Computed values

[r2SCAN+rVV10] C10H11N3O3 in P-1, triclinic: average Bader volume per C atom = 9.1 Å3, average Bader volume per H atom = 6.1 Å3, average Bader volume per O atom = 16.2 Å3, average Bader volume per N atom = 11.6 Å3
[r²SCAN] Tb2S3 in Pnma, at 300 K: upper cut-off frequency enclosing 50% of the integrated spectral thermal conductivity κ(ω) = 51 1/cm, upper cut-off frequency enclosing 90% of the integrated spectral thermal conductivity κ(ω) = 127 1/cm
[r²SCAN] Be2PN3 in Pnma, orthorhombic: magnetic moment per atom = 0.00 μB per atom
[r2SCAN+rVV10] film of Gd2Ti2O7(110) on Lu2Ti2O7(110): work of interfacial separation = 2.66 J/m^2, shortest nearest-neighbor distance across the interface = 1.93 Å, interface dipole = -0.35 eV
[PBEsol+SOC] TiTaC2 in P4/mmm, tetragonal: a-axis resistivity at 300 K = 14 μΩ cm, resistivity ρ_c at T = 300 K = 13 μΩ cm
[r2SCAN+rVV10] La4Y3ScTe8 in R-3m, rhombohedral: L* value = 52, a* value = 17, yellowness (b*) = 16, C* value in CIELAB color space = 24
[GGA-PBEsol] Nb2Co3Rh3 in Fmmm: K_0 = 270 GPa
[r2SCAN+U] ZnFe2AsO4 in C2/c, monoclinic: zinc 3d density of states at the Fermi energy per eV per zinc atom = 0.00, iron 3d density of states at the Fermi energy per eV per iron atom = 0.004, arsenic 4s density of states at the Fermi energy per eV per arsenic atom = 0.018, arsenic 4p density of states at the Fermi energy per eV per arsenic atom = 0.14, oxygen 2p density of states at the Fermi energy per eV per oxygen atom = 0.011
[r2SCAN+rVV10] CdGa2SiO6 in P-3m1, trigonal, neutral V_Cd, 40-atom supercell, referenced to the pure elements: defect formation energy = 4.71 eV
[r²SCAN] HfRhIrSn in F-43m, cubic: bare plasma frequency ω_pl = 2.16 eV, r.m.s. Fermi speed = 2.44 ×10⁵ m/s, figure of merit ρ_0λ = 32.2 ×10⁻¹⁶ Ω m²
[r2SCAN with HSE06 band edges] K2ZrSi3O9 in P6_3/m, hexagonal, N_O, Wyckoff site 6h, x = 0.48, y = 0.39, z = 0.25 (remark: further charges may be stable): 300 K emission peak width (FWHM) for capture of a CBM electron by the 0 charge state = 0.85 eV
[PET-MAD-S 1.6 (machine-learned potential)] Ca3MgAg2 in P4/mmm: K_0 = 35 GPa